Simulation summary

With PBEsol+SOC, we obtain for cubic TiAgZn2 intermetallic in Fm-3m (using the ZrAgZn2 cell parameters) (remark: without LO-TO splitting) a highest-frequency Γ mode without LO–TO splitting of 204 1/cm.